Task: estimate the GGA-PBEsol result for W2GaC in R3m (on the lattice of Nb2GaC).
Answer: bulk modulus B 140 GPa

Q: What does r²SCAN+rVV10 give for tetragonal CH<sub>3</sub>EuO<sub>7</sub>S in P4<sub>3</sub>?
A: The bulk modulus B is 62 GPa.

Task: estimate the r²SCAN result for cubic BiCoSc in F-43m.
Answer: bulk modulus B 84 GPa

Q: What does r²SCAN give for SrP3 in C2/m?
A: The bulk modulus B is 51 GPa.

Q: What does GGA-PBEsol give for BaCuTiTe3 in Cmcm?
A: The bulk modulus B is 46 GPa.

Q: What does MACE-MPA-0 (machine-learned potential) give for TaAu5 in Cmmm (remark: doubtful: it relaxed to a cell whose proportions differ from the given one's by over 8%)?
A: The bulk modulus B is 151 GPa.

Q: What does SevenNet-l3i5 (machine-learned potential) give for Sc5Co4Ni in P4/mmm?
A: The bulk modulus B is 117 GPa.

Task: estimate the r²SCAN result for orthorhombic Ga<sub>3</sub>Ge<sub>2</sub>Mg<sub>8</sub> in Cmmm.
Answer: bulk modulus B 51 GPa

Q: What does r²SCAN give for rhombohedral CuFe<sub>2</sub>Sb<sub>2</sub>Ti<sub>2</sub> in R3m?
A: The bulk modulus B is 112 GPa.

Task: estimate the r²SCAN result for rhombohedral As<sub>3</sub>CsO<sub>12</sub>Sn<sub>2</sub> in R-3c.
Answer: bulk modulus B 100 GPa

Q: What does r²SCAN give for rhombohedral NS<sub>3</sub>Se<sub>3</sub>Y<sub>8</sub> in R-3m?
A: The bulk modulus B is 84 GPa.

In experiments on O2Sn (P42/mnm), the bulk modulus is 218 GPa (rutile, K' assumed 7).
Task: estimate the optB88-vdW result for tetragonal rutile O<sub>2</sub>Sn.
Answer: bulk modulus B 181 GPa